Simulation summary

Task: estimate the GGA-PBEsol result for Ca3VO4 (P2/c).
Answer: net magnetization 0.00 μB per atom